Simulation summary

TaRuCoPt (Pmmm, no. 47) / HSE06 / density of states within about 0.2 eV of the Fermi level 0.240 states/eV per atom / mean Fermi velocity 6.878 10⁵ m/s
YZn2Ga (Cmcm) / PBEsol / density of states within about 0.2 eV of the Fermi level 0.299 states/eV per atom
LuCu₂Si (Cmcm, no. 63), +2% biaxial strain in the (100) plane, other dimensions held / TM / density of states within about 0.2 eV of the Fermi level 0.398 states/eV per atom
WTiS₂Se₂ (P-6m2, no. 187), +2.4% biaxial strain in the (0001) plane / r2SCAN+rVV10 (remark: doubtful: the average over energy may be far from the value at the Fermi level itself, and can even change the other way) / density of states within about 0.2 eV of the Fermi level 0.507 states/eV per atom